With PBEsol+DMFT at 600 K, we obtain for monoclinic Cu$_{3}$Li$_{5}$Mn$_{4}$O$_{12}$ (C2/m) (double counting: following, bands: pbesol, kelvin: 600) a percentage of magnetic-ion-derived states at the poorer edge of the DMFT gap E$_{g}$, reported as 0 if E$_{g}$ is zero or set by a wide band of 2 %.